DFT results

Sc2Co3Ir3B4 (space group Cmmm)
functional: GAM
cell volume V (24 atoms): 276.3 Å³

RaO (space group P63/mmc)
functional: r2SCAN+D4
cell volume V (Z = 2): 89.88 Å³

ScCoRu (space group Imma)
functional: revTPSS
cell volume V (Z = 4): 174.7 Å³

Ti₂PdPtZn₂In₂ (space group P4̄m2)
functional: PBEsol
cell volume V (Z = 1): 129.1 Å³